r2SCAN+rVV10 run on Ca4SbI5 in C2/m finished: distance to the next valence band = 0.47 eV
r2SCAN+rVV10 run on C9H19O5P in P-1 finished: distance to the next valence band = 0.00 eV
r2SCAN run on Sr4Nb2O9 in P-1 finished: distance to the next valence band = 0.02 eV
r2SCAN+rVV10 run on SrAg2GeS4 in Pmn2_1 finished: distance to the next valence band = 0.31 eV